First-principles data

gadolinium iron oxide (GdFeO₄) (I4₁/amd, #141) by r²SCAN+U => energy above hull 201 meV/atom, density 5.63 g/cm³
HoMnO3 (Pnma) by r²SCAN+U (remark: 4f levels left out) => energy above hull 13 meV/atom, density 7.93 g/cm³, net moment without 4f moments 4 μB per formula unit
GdNpO<sub>4</sub> (#123) by r²SCAN+U => energy above hull 7 meV/atom, density 9.86 g/cm³
CsRbGeS<sub>3</sub> (#12) by r²SCAN+rVV10 => energy above hull 0.0 meV/atom, cohesive energy 3.63 eV/atom, density 3.40 g/cm³
Pb<sub>2</sub>SnCl<sub>6</sub> (#136) by r²SCAN+rVV10 => energy above hull 84 meV/atom, cohesive energy 3.25 eV/atom, density 4.24 g/cm³, formation energy with spin-orbit coupling -1.224 eV/atom
Zn<sub>4</sub>FeSe<sub>5</sub> (#160) by r2SCAN => energy above hull 30 meV/atom, cohesive energy 3.05 eV/atom, density 5.20 g/cm³
Na<sub>3</sub>BiPu<sub>2</sub>S<sub>6</sub> (#12) by r2SCAN => energy above hull 0.0 meV/atom, cohesive energy 4.07 eV/atom, density 5.55 g/cm³, formation energy with spin-orbit coupling -1.544 eV/atom
CdHfTeO<sub>6</sub> (#163) by r2SCAN => energy above hull 45 meV/atom, cohesive energy 4.99 eV/atom, density 7.28 g/cm³, formation energy with spin-orbit coupling -2.009 eV/atom
Na3Dy2TmTe6 (C2/m) by r²SCAN+rVV10 (remark: 4f levels left out) => energy above hull 0.0 meV/atom, density 5.99 g/cm³, formation energy with spin-orbit coupling -1.546 eV/atom
Lu(SeO<sub>3</sub>)F (#11) by r2SCAN => energy above hull 2 meV/atom, cohesive energy 5.25 eV/atom, density 5.56 g/cm³
HfZr<sub>3</sub>O<sub>8</sub> (#1) by r2SCAN => energy above hull 18 meV/atom, cohesive energy 7.59 eV/atom, density 7.09 g/cm³, formation energy with spin-orbit coupling -3.738 eV/atom
Li4CaP2 (R-3m) by r2SCAN => energy above hull 4 meV/atom, cohesive energy 3.13 eV/atom, density 1.86 g/cm³
C<sub>9</sub>H<sub>8</sub>N<sub>4</sub> (#4) by r²SCAN+rVV10 => energy above hull 244 meV/atom, cohesive energy 5.06 eV/atom, density 1.45 g/cm³
Pt<sub>2</sub>Cm<sub>2</sub>O<sub>7</sub> (#227) by r2SCAN => energy above hull 0.0 meV/atom, cohesive energy 5.59 eV/atom, density 11.81 g/cm³, net moment 0.00 μB per formula unit, formation energy with spin-orbit coupling -2.063 eV/atom
Li<sub>3</sub>SrVN<sub>3</sub> (#148) by r2SCAN => energy above hull 16 meV/atom, cohesive energy 4.21 eV/atom, density 3.47 g/cm³
Rb<sub>3</sub>TeO<sub>4</sub>F (#215) by r2SCAN => energy above hull 18 meV/atom, cohesive energy 3.66 eV/atom, density 3.78 g/cm³, formation energy with spin-orbit coupling -1.794 eV/atom